Simulation summary

We ran r2SCAN on NaZnAl2N3 (space group Pbca) and found that its net moment is 0.00 μB/formula unit.
When CrSe2 (chromium diselenide) (space group #164) is calculated with PBEsol, the magnetic moment is 2.22 μB per formula unit.